Calculated properties

We ran r2SCAN with the gap of HSE06, with independent particles on Sc3TiRh4AsTe3 (P-42m) (gap: HSE06, wavelength: 365, period: 100, width: 30, height: 150) and found that its Re(ñ) of the film at 365 nm is 3.72 and its film extinction coefficient at 365 nm is 2.46.